First-principles data

## Ge2OCl2 (C2/m)
r2SCAN+rVV10 results
magnetization M: 0.00 μB/atom